DFT results

Calculations on Ir2NiPtCu6 [Pm] with PBEsol+DMFT yield a long-time d-shell moment in the paramagnet (maximum over sites) of 0.191 μB, an instantaneous d-shell moment (maximum over sites) of 1.013 μB and a quasi-particle mass in units of the bare band mass of 1.161. Calculations on tetragonal Be2CaN2 [#140] (evaluated at temperature T = 300 K) with r²SCAN yield a heat-carrier mean free path (median) of 12 nm, a median vg (heat carriers) of 5.0 km/s and a κ-weighted median phonon relaxation time of 3.0 ps. Calculations on tetragonal Ag2SrO2 [#141] with r²SCAN yield an ε(0) of 25.9. With r²SCAN+rVV10, we obtain for rhombohedral MgSeO3·6H2O [#146] an electric field gradient Vzz at Mg of 0.005 ×10²¹ V/m², a magnesium electric field gradient (EFG) asymmetry parameter of 0.00, a magnitude of the Mg quadrupole coupling constant of 0.024 MHz, a highest zero-field quadrupole resonance frequency of the Mg nuclei of 0.007 MHz, an electric field gradient Vzz at Se of -36.1 ×10²¹ V/m² and a selenium electric field gradient (EFG) asymmetry parameter of 0.00. Calculations on tetragonal Ru2FeW [#123] with r²SCAN yield an electric field gradient Vzz at Fe of 3.99 ×10²¹ V/m², an iron electric field gradient (EFG) asymmetry parameter of 0.00, an electric field gradient Vzz at Ru of 5.26 ×10²¹ V/m², a ruthenium electric field gradient (EFG) asymmetry parameter of 0.42, a magnitude of the Ru quadrupole coupling constant of 58.6 MHz and a highest zero-field quadrupole resonance frequency of the Ru nuclei of 17.0 MHz. Calculations on rutile-type ZnF2 with r²SCAN yield a Δa/a (%) per 1% ΔV/V of 0.42 and a percentage change in lattice constant c for a volume change of 1% of 0.16. Calculations on the Pb self-interstitial (Pb_i) in monoclinic Ti2PbO6 [#12] with r²SCAN with HSE06 band edges (remark: further charges may be stable) yield a transition level ε(+/0) measured down from the CBM of 0.01 eV. Calculations on monoclinic IrY2Si2(010) [#12] (4.2 Å thick film) with PBEsol yield a DOS near EF (about ±0.2 eV) of 0.782 states/eV per atom. With r²SCAN, we obtain for tetragonal Al3Ir4Ti [#139] a position of the reflectivity dip of 480 nm and a dip reflectivity R_dip of 46 %. Calculations on the (10-10) surface of BaCoO2 [P3121] (ending in CoO over Ba) with r²SCAN+U yield a sphere-integrated magnetic moment of the topmost cobalt atoms of 2.22 μB. Calculations on orthorhombic NbTaNa2Te4 [#59] with r²SCAN+rVV10 yield a V/N of 24.9 Å^3/atom. Calculations on BaLaCuO4 [I4mm] (+3% biaxial strain in the (001) plane, other dimensions held) with PBEsol yield a softest optical mode frequency at q = 0 (negative if unstable) of 63.93 1/cm. With r²SCAN, we obtain for orthorhombic Li2CsF3 [#63] an electron band mass of 0.58 m₀. Calculations on V6PtSi [Pm-3] with r²SCAN yield a real relative permittivity (n² − k²) at 633 nm of -15 and an Im(ε) at 633 nm of 38. Calculations on the (110) surface of C6F8 [P21/c] with r²SCAN+D4 yield a surface energy of 0.07 J/m2. With r²SCAN+rVV10, we obtain for amorphous Hf0.5Lu0.39Si0.11O1.475N0.22 (remark: a learned potential made the glass) a Cahill minimum lattice thermal conductivity at room temperature of 0.88 W/m·K, a high-temperature k_min from the Cahill model of 0.97 W/m·K, a longitudinal elastic wave speed of 4.65 km/s and a transverse speed of sound of 2.46 km/s.